Calculated properties

In the lab, Cu2ZnSiS4 (wurtz-stannite, Pmn21) shows a smallest direct gap of 3.32 eV (300 K). In the lab, Cu2ZnSiS4 (α, orthorhombic) shows a density of 3.94 g/cm³ (experimental density). At the DFT-HSE06 level, Cu$_2$ZnSiS$_4$ in Pc shows a calculated lowest direct bandgap of 3.05 eV, a mass density of 3.94 g/cm³ and a signed distance to the hull of all other phases (positive above) of -27 meV atom⁻¹.

Experimentally, TiBe12 (I4/mmm) has a bulk modulus of 134 GPa (298 K, adiabatic). According to DFT-r2SCAN, TiBe12 in I4/mmm has a bulk modulus B$_0$ of 129 GPa.

At the DFT-r2SCAN level, LiIrAl2 in Fm-3m shows an imaginary part of the interband dielectric function at 3 eV of 8.7 and an imaginary part of the interband dielectric function at 5 eV of 7.2.

According to DFT-HSE06, Ca(SCN)$_2$ in C2/c has a calculated E$_g$ of 4.59 eV.

At the DFT-r2SCAN level, Sc$_2$Pd$_2$Zn in Immm shows a C$_{abs}$/V of a small sphere in water (400–700 nm) of 22 μm²/μm³ and a C$_{abs}$/V of a small sphere in water (700–1350 nm) of 6.0 μm²/μm³.

According to DFT-r2SCAN, the N–Al complex ($\mathrm{N_{B}}$–$\mathrm{Al_{B}}$) in hexagonal BN (remark: N_B(+2) may not be converged) has an association energy for ($\mathrm{Al_{B}}$–$\mathrm{N_{B}}$)$^{2+}$ formed from $\mathrm{Al_{B}}^{0}$ + $\mathrm{N_{B}}^{2+}$ (positive means attraction) of 0.90 eV.

According to r2SCAN+U, Ag$_3$FeF$_8$ in P1 has a bulk modulus B$_0$ of 34 GPa.

At the DFT-r2SCAN level, CsUTeO$_6$ in Imma shows an electron occupation of the 5p subshell per cesium atom of 6.0, an occupied Cs 5p band centre relative to the VBM of -8.12 eV, an electron occupation of the 6d subshell per uranium atom of 1.6, an occupied U 6d band centre relative to the VBM of -4.76 eV, an electron occupation of the 5f subshell per uranium atom of 2.6 and an occupied U 5f band centre relative to the VBM of -2.07 eV.

At the r2SCAN+rVV10 level, bcc Li(110) deposited on L21 Co$_2$FeAl(110) shows an interface separation energy of 2.05 J m-2, a shortest film–substrate distance of 2.41 angstrom and a work function of Li minus that of Co$_2$FeAl of -1.56 eV.

At the SCAN+rVV10 level, Se substituting for As (site 1 of 2) in Ga$_4$As$_3$Sb in Pmm2 (1 in every 12 substituted) shows a calculated energy gap between occupied and unoccupied states of 0.000 eV.

At the r2SCAN+rVV10 level, CH8N3O4PS in C2/c shows a formation energy from the elements of -0.83 eV per atom.

At the HSE06 with spin–orbit coupling level, the AlGaN (Al content 87.5%)–GaN heterointerface, strained to GaN (0001) shows a CBO (GaN relative to Al$_{0.875}$Ga$_{0.125}$N) of -1.102 eV, a calculated band gap E$_g$ of Al$_{0.875}$Ga$_{0.125}$N of 4.799 eV and a calculated band gap E$_g$ of GaN of 3.223 eV.

According to r2SCAN+U, VP$_2$O$_7$ in C2/c has a single-crystal elastic constant C46 of 5.1 GPa.

At the DFT-r2SCAN level, a neutral Co-on-S antisite (5-fold site) in FeCo8S8 in Fm-3m (34-atom cell) (remark: doubtful) shows a DOS near E$_F$ (about ±0.4 eV) of 0.520 states/eV per atom, a spin polarisation in the vicinity of the Fermi level of -9.06 %, a total magnetic moment per cell of 6.753 Bohr magnetons and a largest single-site spin moment (m$_{max}$) of 2.230 Bohr magnetons.

At the DFT-HSE06 level, YRh$_3$Al$_2$ in P6/mmm shows a calculated E$_g$ of 0.00 eV.

According to DFT-r2SCAN, La2MoO6 in P21/c has a highest polar LO phonon frequency of 705 cm⁻¹.

At the DFT-r2SCAN level, stannite Cu$_2$HgGeS$_4$ in I-42m (+1.12% shear, axes [001] and [110]) shows an average nearest-neighbour interatomic distance of 2.303 angstrom, a minimum distance from S to its nearest neighbors of 2.252 angstrom and a distance from sulfur to the furthest atom in its first coordination sphere of 2.573 angstrom.

At the r2SCAN+rVV10 level, K8Bi2Se in Immm shows an rms atomic displacement of potassium per Cartesian direction at 298 K of 0.209 angstrom, an rms atomic displacement of bismuth per Cartesian direction at 298 K of 0.146 angstrom and an rms atomic displacement of selenium per Cartesian direction at 298 K of 0.196 angstrom.

At the r2SCAN+rVV10 level, Sr$_2$PuCl$_8$ in C2/m shows a first-neighbor distance r(Pu–Cl) of 2.54 angstrom and a first-neighbor distance r(Sr–Cl) of 2.85 angstrom.

According to DFT-PBEsol, TiSi$_4$C$_5$ in I-4 has a shear modulus (VRH average) of 116.7 GPa, an aggregate Young's modulus Y (VRH) of 295.0 GPa, an elastic stiffness constant C$_{11}$ of 336.4 GPa, an elastic stiffness constant C$_{12}$ of 130.9 GPa and an elastic stiffness constant C$_{13}$ of 154.1 GPa.

According to DFT-r2SCAN, Zr$_4$AlSnN$_2$ in P-6m2 has a bulk modulus B$_0$ of 151 GPa.

According to DFT-r2SCAN, Li$_3$Bi$_2$ScS$_6$ in C2/m has a valence-band separation E$_{v1}$ − E$_{v2}$ of 0.78 eV.

According to DFT-r2SCAN, TmCuAs$_2$ in P4/nmm has a dip position in the reflection spectrum of 460 nm and a R$_{min}$ at the reflectivity dip of 37 %.

According to r2SCAN with spin–orbit coupling, HfMnNiAl$_5$ in I4mm has a nickel orbital moment m$_{orb}$ for S ∥ c of 0.010 Bohr magnetons and a nickel orbital moment m$_{orb}$ for S ∥ a of 0.017 Bohr magnetons.